Simulation summary

RS-DDH+SOC predicts that orthorhombic Hf3 N2 O3 (space group Cmcm, No. 63) (using the Ti$_3$N$_2$O$_3$ cell parameters) has a calculated band gap of 4.84 eV.
r2SCAN gives the (010) facet of monoclinic Pb3 S4 Sn1 (space group C2/m, No. 12) (4.1-Å-thick slab) a calculated band gap of 1.87 eV.
HSE06 predicts that orthorhombic Cu5 Rh1 (space group Cmmm, No. 65) (under +1.8% shear between [100] and [001]) has a calculated band gap of 0.00 eV.
r2SCAN+rVV10 predicts that Rb2NaUS4 (space group P2/m) has a calculated band gap of 1.13 eV.